r2SCAN + SOC predicts that positive charge carriers (holes) in nickel palladium sulfide (NiPd$_3$S$_4$) (P4$_2$/m, #84) (remark: The undoped crystal's own electrons and holes change the coefficient by 10 μV/K or more up to 10¹⁸ per cm³ at 300 K, up to 10²⁰ at 600 K and up to 10²¹ at 900 K, and the second set's often at heavier doping and lower temperature too. Those values, of which some even have their sign reversed, hang on the gap, and on giving electrons and holes the same relaxation time. r2SCAN usually makes a gap too narrow. HSE06 gives these bands a gap of 1.06 eV) has a Seebeck coefficient at 300 K (doping 1e+18 per cm³) of 477 μV/K, a Seebeck coefficient at 300 K (doping 1e+19 per cm³) of 397 μV/K, a Seebeck coefficient at 300 K (doping 1e+20 per cm³) of 224 μV/K and a Seebeck coefficient at 300 K (doping 1e+21 per cm³) of 115 μV/K. r2SCAN gives calcium ruthenium rhodium boride (Ca$_2$Ru$_2$Rh$_3$B$_4$) (Fmmm, #69) a states at the Fermi level of 0.48 per eV per atom.